MS-B86bl gives ScSe2 in P-1 a unit cell volume of 152.8 Å³ and a number of formula units Z of 2.

DFT-r2SCAN predicts that Ti4SiC2O in P6_3/mmc has a unit cell volume (16 atoms) of 181.9 Å³ and a volume per atom of 11.37 Å³.

DFT-r2SCAN gives γ-CuBr in F-43m a unit cell volume (Z = 4) of 181.0 Å³ and a volume per atom of 22.62 Å³.

PET-OMat-S (machine-learned potential) predicts that Co3Pd in P-6m2 has a unit cell volume (4 atoms) of 48.58 Å³.

DFT-r2SCAN gives Mg2ZrTiO6 in R3 a unit cell volume (hexagonal axes, 60 atoms) of 649.2 Å³.

AM05 gives Sc4TeSe5 in C2 a unit cell volume (20 atoms) of 495.8 Å³.

DFT-PBE predicts that SnGeSiN4 in P2_1/m has a unit cell volume of 186.8 Å³, a number of atoms in the cell of 14 and a volume per atom of 13.34 Å³.

PBE+U gives NiTl2O4 in Pnma a unit cell volume (28 atoms) of 428.7 Å³.

DFT-PBEsol predicts that LuCN in C2/m has a unit cell volume of 152.8 Å³ and a number of atoms in the cell of 12.

r²SCAN+rVV10 gives InCSO3F3 in P-1 a unit cell volume of 558.4 Å³ and a number of atoms in the cell of 36.

r²SCAN+rVV10 predicts that C15 SrPt2 has a unit cell volume (24 atoms) of 471.6 Å³.

r²SCAN+rVV10 gives NaLi17Cu9Sn9 in P3m1 a unit cell volume (Z = 1) of 555.8 Å³.

DFT-HSE06 predicts that In4Al2AsPSb4 in C2 has a unit cell volume (24 atoms) of 723.6 Å³ and a volume per atom of 30.15 Å³.

DFT-r2SCAN gives RbLa3Te4 in R-3m a unit cell volume (hexagonal axes) of 902.2 Å³ and a number of atoms in the cell of 24.

DFT-r2SCAN gives DyCuIn in P-62m a unit cell volume (Z = 3) of 186.2 Å³.

r²SCAN+U gives Sr2MnPoO6 in P2_1/c a unit cell volume (20 atoms) of 266.6 Å³.